Computed values

Mn2RhIr [No. 139]
functional: r²SCAN
mean Bader effective charge QB of Mn: 0.80 e
mean Bader effective charge QB of Rh: -0.58 e
mean Bader effective charge QB of Ir: -1.02 e

La6Ge2AsSe3 [No. 12]
functional: r²SCAN+rVV10
small-sphere absorption in water over the 400–700 nm range: 13 μm²/μm³
small-sphere absorption in water over the 700–1350 nm range: 7.1 μm²/μm³